Crystal	Space group	Theory	Result
CrSiF6·4H2O	P21/c	r2SCAN+U+rVV10	rms displacement at 298 K (F, a) 0.161 Å; rms displacement at 298 K (F, b) 0.139 Å; rms displacement at 298 K (F, c) 0.143 Å
ordered In0.5Al0.5P	P-4m2, No. 115	DFT-r2SCAN	rms displacement at 298 K (In, c) 0.093 Å; rms displacement at 298 K (In, perpendicular to c) 0.094 Å; rms displacement at 298 K (Al, c) 0.089 Å; rms displacement at 298 K (Al, perpendicular to c) 0.089 Å; rms displacement at 298 K (P, c) 0.087 Å; rms displacement at 298 K (P, perpendicular to c) 0.086 Å
Cs3GaSe3	P21/c, No. 14	r2SCAN+rVV10	rms displacement at 298 K (Se, a) 0.158 Å; rms displacement at 298 K (Se, b) 0.165 Å; rms displacement at 298 K (Se, c) 0.153 Å
Ti6CO2	P-31m	DFT-r2SCAN	rms displacement at 298 K (Ti, c) 0.067 Å; rms displacement at 298 K (Ti, perpendicular to c) 0.068 Å; rms displacement at 298 K (C, c) 0.067 Å; rms displacement at 298 K (C, perpendicular to c) 0.075 Å; rms displacement at 298 K (O, c) 0.068 Å; rms displacement at 298 K (O, perpendicular to c) 0.071 Å